Q: What does r²SCAN+rVV10 give for S₆Sn₂Te [P-31m, trigonal]?
A: The net magnetic moment is 0.00 μB per formula unit.

Task: estimate the r²SCAN+D4 result for Cu₂I₆Zr [Pc, monoclinic].
Answer: total magnetic moment 0.00 μB per formula unit

Q: What does r²SCAN+U give for Br₈PuSr₂Tl [P2/m, monoclinic]?
A: The total spin moment is 5.00 μB/formula unit.

Q: What does PBE+U give for SrV2F10 [C2]?
A: The total magnetic moment per formula unit is 0.00 μB.

Task: estimate the r2SCAN result for CoIrPt2Cu2 [C2/m] (remark: another spin order may be lower).
Answer: magnetic moment per formula unit 2.84 μB

Task: estimate the r2SCAN result for HfZrN [P3m1].
Answer: net magnetic moment 0.00 μB per formula unit

Task: estimate the r²SCAN+rVV10 result for BeFNO₃ [R3, rhombohedral].
Answer: magnetic moment per formula unit 0.00 μB

Task: estimate the r2SCAN result for chromium ditelluride (CrTe₂) [Pa-3, cubic].
Answer: magnetic moment 0.00 μB per formula unit